First-principles data

Ca3PdAg2(001) in No. 123, terminated by Ca over Pd by r²SCAN -> work function 2.8 eV
Te-Sb-Ge glass (26 at.% Sb and 5 at.% Ge, balance Te) by r²SCAN+rVV10 (remark: a learned potential made the glass; this method failed its lab check; its conductivities tend to be low) -> Allen-Feldman thermal conductivity (600 K) 0.163 W/(m K)
LaGdCo6B4 in P6/mmm by GGA-PBEsol -> elastic constant C13 168.3 GPa, elastic constant C33 296.7 GPa, elastic constant C44 122.5 GPa, highest zone-centre vibration of the computed cell 638.6 cm⁻¹, largest spin moment on one atom 6.931 μB, energy of mixing from GdCo3B2 and LaCo3B2 in the P6/mmm structure 5.840 meV/atom
Y2O3 in Pbca by HSE -> calculated least direct gap 6.13 eV, calculated band gap with spin-orbit coupling 6.10 eV [observed: Y2O3 (Ia-3): band gap = 5.5 eV; Y2O3 (cubic, Ia-3): band gap = 5.6 eV]
ZnIn2Te3S in No. 1 by r²SCAN+rVV10 -> electrons per atom (filled shells, Zn 3d) 10, band centre from the valence band top (filled shells, Zn 3d) -6.80 eV, electrons per atom (filled shells, In 5s) 1.1, band centre from the valence band top (filled shells, In 5s) -6.07 eV, electrons per atom (filled shells, In 5p) 1.7, electrons per atom (filled shells, Te 5s) 1.8
AuPS4(101) in No. 2, terminated by S over 2 S by r²SCAN+rVV10 -> outer atoms move out from slab middle (S) -0.04 Å
Sr2HgS3 in No. 43 by r²SCAN, without spin-orbit coupling, over all directions -> mean electron effective mass 0.30 electron masses
Rb4InAsCl12 in No. 123 by r²SCAN+rVV10 -> band centre from the valence band top (filled shells, As 4s) -10.23 eV, electrons per atom (filled shells, As 4p) 2.5, electrons per atom (filled shells, Cl 3p) 5.5, band centre from the valence band top (filled shells, Cl 3p) -1.71 eV
Zr2Mo in No. 227 by r²SCAN -> states at the Fermi level per eV per atom of its element (Zr 4d) 0.70, states at the Fermi level per eV per atom of its element (Mo 4d) 0.78
YHfCu in No. 139 by r²SCAN -> interband ε2 (3 eV) 10, interband ε2 (5 eV) 5.9
Sr5In2P6(100) in No. 55, terminated by P over Sr, from the bulk band edges by HSE -> surface electron affinity 2.8 eV
rocksalt LaP, C-on-P substitution (C_P), at the chemical potential limit most favorable to the defect by r²SCAN+rVV10 with HSE06 band edges (remark: further charges may be stable) -> formation energy with Fermi level at valence band top (charge +3) 1.83 eV, formation energy with Fermi level at valence band top (charge +2) 1.85 eV, formation energy with Fermi level at valence band top (charge 0) 1.78 eV, formation energy with Fermi level at valence band top (charge -1) 2.06 eV